DFT results

Formula & Symmetry & Case & lab value & Theory & Remark & Result \\
\hline
monoclinic SnZn$_2$La$_8$ & C2/m, no. 12 & - & - & r²SCAN & - & electric field gradient V$_{zz}$ at Zn -1.93 ×10²¹ V/m²; EFG asymmetry (Zn) 0.51; magnitude of C$_Q$(Zn) 5.68 MHz; highest Zn NQR frequency 1.63 MHz; electric field gradient V$_{zz}$ at Sn -6.84 ×10²¹ V/m²; EFG asymmetry (Sn) 0.31 \\
monoclinic Li$_3$GdB$_2$O$_6$ & P2$_1$/c, no. 14 & temperature: 300 K & - & r²SCAN & - & upper cut-off frequency enclosing 50% of the integrated spectral thermal conductivity κ(ω) 50 cm⁻¹; upper cut-off frequency enclosing 90% of the integrated spectral thermal conductivity κ(ω) 118 cm⁻¹ \\
orthorhombic PtPu$_2$ & Pnma, no. 62 & - & - & r²SCAN & One compound that might be among its lowest competing phases, Pu31Pt20 (space group I4/mcm, with 102 atoms in its primitive cell), went uncalculated, so the energy above the hull may be too low & formation energy relative to the convex hull 17 meV atom⁻¹ \\
hexagonal Ti$_3$GeN$_2$ & P6$_3$/mmc, no. 194 & - & - & r²SCAN & - & hyperbolic spectral bandwidth Δ(ħω) 0.00 eV; mean interband ε″ (800–2500 nm) 58 \\
tetragonal Fe$_2$Ba$_2$OSe$_2$F$_2$ & I4/mmm, no. 139 & (100) face, film thickness 8.2 Å & - & GGA-PBEsol & - & average DOS within approximately ±0.2 eV of the Fermi level 0.536 states/eV per atom; highest spin magnetic moment among all atomic sites 3.105 Bohr magnetons \\
monoclinic PtIr$_3$Ge$_4$ & Pm, no. 6 & - & - & r²SCAN & - & average DOS within approximately ±0.4 eV of the Fermi level 0.349 states/eV per atom \\
tetragonal Co$_5$Pd$_4$ & I4/mmm, no. 139 & non-spin-polarized & - & r²SCAN & - & average DOS within approximately ±0.2 eV of the Fermi level 2.491 states/eV per atom; E − E(FM start) 778.5 meV per Co atom \\
LiF & Fm-3m & - & bulk modulus 67.1 GPa & vdW-DF3-opt2 & - & bulk modulus B 73 GPa \\